Computed values

According to r²SCAN+rVV10, Pm-3m Cu3Au(111) on P63/mmc WSe2(0001) (remark: this method failed a lab check: work of separation) has an interface separation energy of 0.65 J m-2.